DFT results

* HfZrCN (P3m1): PET-OMat-S (machine-learned potential) cell volume 99.12 Å³, number of formula units Z 2
* LuCu6O8 (Fm-3m): r²SCAN+U cell volume V 782.4 Å³, number of formula units Z 4
* Mg6Sn2O (P-3m1): r2SCAN volume of the conventional unit cell 171.2 Å³, number of formula units Z 1
* cubic ZrTa₃C₄ (Pm3̄m): TM unit cell volume 91.27 Å³, number of atoms in the cell 8
* monoclinic In₂RuO₅ (Cc): r2SCAN cell volume (Z = 12) 1167 Å³, volume per atom 12.16 Å³
* tetragonal Y₂CoAl₈ (P4/mmm): rSCAN volume of the unit cell 195.4 Å³, number of atoms in the cell 11
* Ta2Ti3VC3 (P3m1): r²SCAN+D3(BJ) volume of the unit cell (Z = 1) 115.1 Å³, volume per atom 12.79 Å³
* orthorhombic AgBiSBr₂ (Cmcm): PET-OMAD-S (machine-learned potential) unit cell volume (Z = 4) 503.2 Å³, volume per atom 25.16 Å³
* monoclinic GaAl₂P₃ (Cm): PBE unit-cell volume (24 atoms) 500.7 Å³
* monoclinic SrLaAgTe₃ (P2₁/m): r2SCAN unit cell volume (12 atoms) 407.9 Å³, volume per atom 34.00 Å³
* rhombohedral MgY₂GeO₆ (R3̄): HSE06 unit cell volume (hexagonal axes, 30 atoms) 328.1 Å³, volume per atom 10.94 Å³
* trigonal Sc₃InGa₂N₆ (P3m1): r2SCAN unit-cell volume (Z = 1) 131.1 Å³
* AuSeO4 (I-4): r2SCAN unit cell volume (Z = 2) 175.4 Å³
* orthorhombic LiO₃ (Imm2): PET-OMat-S (machine-learned potential) (remark: doubtful: it relaxed to a cell whose proportions differ from the given one's by over 8%) cell volume V 82.16 Å³, number of formula units Z 2
* orthorhombic LaRuF₇ (Cmmm): r²SCAN+rVV10 unit cell volume 282.8 Å³, number of formula units Z 2
* Ta3NbCo2 (Fmm2): r2SCAN conventional cell volume 367.7 Å³, number of formula units Z 4, volume per atom 15.32 Å³
* cubic Li₃Sb (Fm3̄m): PBE cell volume 281.1 Å³, number of atoms in the cell 16
* triclinic InGaAs₂O₈ (P1̄): LDA unit cell volume 121.4 Å³, number of formula units Z 1
* orthorhombic Ca₇Zn₈PdO₁₆ (Pmn2₁): r²SCANh cell volume V 759.7 Å³, number of atoms in the cell 64
* orthorhombic YTiPd₆ (Pmm2): r2SCAN conventional cell volume 129.0 Å³, number of formula units Z 1
* B2 AuY (Pm3̄m): PET-OMAD-S (machine-learned potential) unit cell volume 44.64 Å³, number of atoms in the cell 2
* orthorhombic Cu₃Sn (Pmmn): rSCAN cell volume (Z = 2) 112.3 Å³
* tetragonal KMoO₃(OH) (P4₃): r2SCAN unit cell volume 422.0 Å³, number of atoms in the cell 28
* hexagonal Ta₂V₃Si (P6₃/mmc): r2SCAN conventional cell volume (Z = 2) 174.7 Å³